Computed values

According to r²SCAN+U, Tl₂Mn(H₂P₂O₇)₂·2H₂O (P1̄, #2) has an energy above hull of 0.0 meV/atom, a density of 3.72 g/cm³ and a formation energy with spin-orbit coupling of -1.815 eV/atom. According to r²SCAN+U, alpha-BaV₂(P₂O₇)₂ has an energy above hull of 6 meV/atom and a density of 3.68 g/cm³.